{"compound": "Ti2FeCo", "space_group": "P4/mmm, No. 123", "method": "r²SCAN", "volume magnetization μ_0M [T]": 0.22, "spin polarisation P(E_F) [%]": 52}